Computed values

r2SCAN+rVV10 predicts that CsBiGeCl6 (P312, #149) has a volume of the unit cell (9 atoms) of 318.6 Å³. DFT-r2SCAN gives SrGe2O5 (P-1, #2) a volume of the unit cell (Z = 2) of 192.4 Å³. SevenNet-l3i5+D3(BJ) (machine-learned potential) gives RbGdSeS (P2/m, #10) a volume of the unit cell of 231.6 Å³ and a number of formula units Z of 2. DFT-r2SCAN predicts that Cu5Ge2 (R3m, #160) has a volume of the unit cell (hexagonal axes) of 280.3 Å³ and a number of atoms in the cell of 21. SevenNet-0+D3(BJ) (machine-learned potential) gives BiSbTe3 (C2/m) a volume of the unit cell of 649.6 Å³ and a number of formula units Z of 4. DFT-r2SCAN gives SmAl2C2 (Pnma, #62) a volume of the unit cell (20 atoms) of 260.4 Å³ and a volume per atom of 13.02 Å³. optPBE-vdW gives BaRuF6 (R-3m, #166) a volume of the unit cell (hexagonal axes) of 360.7 Å³ and a number of formula units Z of 3. r2SCAN+rVV10 gives Y2NiBi4 (P-4m2) a volume of the unit cell of 186.5 Å³ and a number of formula units Z of 1. DFT-PBE gives B2 LaMg (Pm-3m, #221) a volume of the unit cell (2 atoms) of 62.12 Å³. DFT-r2SCAN predicts that Ge3O3N2 (Cmc21) has a volume of the unit cell (32 atoms) of 336.3 Å³. DFT-PBE predicts that double perovskite Sr2ScTaO6 (P21/c, #14) has a volume of the unit cell of 267.4 Å³ and a number of formula units Z of 2. r2SCAN+rVV10 gives BaAl (P63/mmc) a volume of the unit cell of 334.6 Å³ and a number of formula units Z of 4.